HfTa2N4H2 (space group P-3m1) by r2SCAN meta-GGA -> unit-cell volume 89.28 Å³, number of formula units Z 1
KSb2Se4 (space group P-1) by r2SCAN meta-GGA -> volume of the conventional unit cell (14 atoms) 433.6 Å³, volume per atom 30.97 Å³
TaBeB (space group P-6m2) by r2SCAN meta-GGA -> unit cell volume 29.61 Å³, number of formula units Z 1, volume per atom 9.870 Å³
ZnWN2 (space group P6_3/mmc) by r2SCAN meta-GGA -> unit cell volume 79.14 Å³, number of atoms in the cell 8